## ordered Hf0.5Zr0.5CoSb [P-4m2], (201) slab, without spin polarization
r2SCAN meta-GGA results
remark: may be polar
surface energy: 2.03 J/m2

## zirconium niobium hydride (ZrNbH4) [P4/mmm]
the RPA on formation and cohesion (on r2SCAN's orbitals) results
RPA atomization energy per atom: 4.07 eV/atom

## Ta-Rh-Cu-Ni compound TaRhCu2Ni2 [Imm2]
HSE06 hybrid DFT results
formation energy from the elements: -0.14 eV/atom

## Cu2Ti3V(PO4)6 [P1]
r2SCAN+U results
magnetic moment at the V site: 1.43 μ_B

## CoSn2(110) (I4/mcm)/P(010) (Cmce) stack
r2SCAN+rVV10 with HSE06 band edges results
remark: this method failed a lab check: a barrier's change between two metals on one substrate
E_c − E_F at the interface: 0.23 eV
E_F − E_v at the interface: 0.16 eV

## Ni-Au-Al compound Ni3AuAl2 [P4/mmm]
r2SCAN meta-GGA results
11 component of the elastic stiffness tensor in Voigt notation: 209 GPa
12 component of the elastic stiffness tensor in Voigt notation: 164 GPa
13 component of the elastic stiffness tensor in Voigt notation: 166 GPa
33 component of the elastic stiffness tensor in Voigt notation: 207 GPa
44 component of the elastic stiffness tensor in Voigt notation: 115 GPa
66 component of the elastic stiffness tensor in Voigt notation: 109 GPa

## BiFeVO5 [P-1]
r2SCAN+U results
density-of-states mass of conduction electrons: 5.8 m₀
conduction band effective density of states N_c at room temperature: 3.5e+20 cm^-3
energy distance to the next-lowest conduction band with the same spin orientation: 0.04 eV
hole effective mass m_h*: 18 m₀
valence-band density-of-states effective mass: 10 m₀
valence-band effective DOS at room temperature: 8e+20 cm^-3

## Sr3Ta6Si4O26 [P-62m]
r2SCAN meta-GGA results
main Raman peak position: 71 cm⁻¹
percentage share of the strongest Raman line in the spectrum's area: 11
Raman scattering efficiency of the most intense mode: 40 ×10⁻⁹ per cm per sr
sum of the scattering efficiencies of all Raman lines: 360 ×10⁻⁹ per cm per sr
average high-frequency dielectric constant ε_∞: 3.77

## Ru-1212 (RuGd-1212) [P4/mbm]
r2SCAN meta-GGA results
shortest Cu–O distance: 1.92 angstrom
shortest Ru–O distance: 1.93 angstrom
shortest Gd–O distance: 2.42 angstrom
shortest Sr–O distance: 2.63 angstrom

## RbBa4Sb3O [I4/mcm]
r2SCAN+rVV10 and r2SCAN results
main Raman peak position: 167 cm⁻¹
percentage share of the strongest Raman line in the spectrum's area: 32
Raman scattering efficiency of the most intense mode: 930 ×10⁻⁹ per cm per sr
sum of the scattering efficiencies of all Raman lines: 2900 ×10⁻⁹ per cm per sr
average high-frequency dielectric constant ε_∞: 6.93

## bismuth gallium telluride (BiGaTe) [Pm]
r2SCAN+rVV10 and r2SCAN results
remark: signs depend on the cell's orientation
e31: 0.06 C/m2
e32: -0.03 C/m2
e33: 0.29 C/m2
e35: 0.01 C/m2

## CuIrGeS4 [Imma]
r2SCAN+D3(BJ) results
formation energy from the elements: -0.61 eV/atom

## strontium manganese oxide (Sr2Mn2O5) [Cmmm]
r2SCAN+U results
average Bader volume per Sr atom: 15.9 Å3
average Bader volume per Mn atom: 9.6 Å3
average Bader volume per O atom: 13.0 Å3

## Ag-Li compound Ag9Li [P4/m], same cell size and shape as Ag9Cu
MVS results
N(E) within ~0.2 eV of E_F: 0.265 states/eV per atom

## LaNiSiN [P4/nmm], (100) slab, t_film = 5.7 Å
HSE06 hybrid DFT results
computed energy band gap: 0.00 eV

## strontium indium fluoride (Sr2InF7) [P2_1/c], valence-band holes
r2SCAN with spin–orbit coupling results
remark: The holes are so heavy that they may hop rather than move in bands, which the calculation assumes
maximum S²σ/τ at 900 K: 1.9 ×10¹⁰ W/(m K² s)

## Ba11(CN2)2N6 [Pnn2], temperature: 300
Boltzmann equation in r2SCAN results
mean fractional phonon linewidth at room temperature from r²SCAN Boltzmann transport calculations: 34.54 %

## copper cadmium gallium sulfide (CuCd2GaS4) [Cm]
r2SCAN meta-GGA results
conduction-band effective mass along b: 0.13 m₀
m_e* (5° from [001]): 0.17 m₀
electron effective mass at 5° from the normal to the bc plane: 0.21 m₀

## lanthanum tantalum oxide (LaTa3O9) [Pnma], O(i)
r2SCAN with HSE06 band edges results
number of unpaired electrons in the +2 charge state: 0.00
number of unpaired electrons in the +1 charge state: 1
number of unpaired electrons in the 0 charge state: 0.00
number of unpaired electrons in the -2 charge state: 0.00

## RbVO(SO4)2 [P2_12_12_1]
r2SCAN with spin–orbit coupling results
magnitude of the valence-band spin splitting: 0.00 meV
conduction-band spin splitting Δ_c: 0.00 meV

## Na3H5Se4O16 [P-1]
r2SCAN meta-GGA results
hole mass m_h at 18° off the b-axis: 18 m₀
hole band mass in a direction inclined at 3° to [100]: 27 m₀
m_h at 8° to the (001) plane normal: 45 m₀

## Ba-Rh-Au-Bi compound BaRhAuBi2 [P2_1/m]
r2SCAN+rVV10 results
shortest Rh–Bi distance: 2.67 angstrom
shortest Au–Bi distance: 2.91 angstrom
shortest Ba–Au distance: 3.42 angstrom

## Zr-Pd-Cu-Al compound ZrPdCuAl [F-43m]
r2SCAN meta-GGA results
Im ε_inter at ħω = 0.5 eV: 5.7
Im ε_inter at ħω = 0.75 eV: 36
Im ε_inter at ħω = 1 eV: 36
Im ε_inter at ħω = 1.25 eV: 29
Im ε_inter at ħω = 1.5 eV: 24
Im ε_inter at ħω = 2 eV: 12

## Al0.5Ga0.5As/Ge heterostructure, strained to Ge (110)
HSE06 with spin–orbit coupling results
remark: this method failed a lab check: barrier for electrons
band offset CBM(Ge) − CBM(Al0.5Ga0.5As): -0.311 eV